DFT results

compound & functional & p type limit above valence band [eV] & n type limit below conduction band [eV] \\
\hline
wurtzite ZnTe & r²SCAN+rVV10 with HSE06 band edges & -0.75 & 0.58 \\